- Al2NP [Pmn21]: PET-OMAD-S (machine-learned potential) Hill shear modulus 55.03 GPa, Young's modulus (Voigt–Reuss–Hill average) 142.8 GPa, Hill-averaged Poisson ratio 0.298, empirical Vickers hardness estimate 8.309 GPa, vL (polycrystal) 8.232 km/s, vt (polycrystal) 4.418 km/s
- Sr2PdNi3As4 [P-4m2, #115]: MACE-MPA-0 (machine-learned potential) Hill shear modulus 37.19 GPa, Young's modulus (Voigt–Reuss–Hill average) 96.76 GPa, elastic stiffness constant C11 133.6 GPa, elastic stiffness constant C12 45.71 GPa, elastic stiffness constant C13 59.10 GPa, elastic stiffness constant C33 134.6 GPa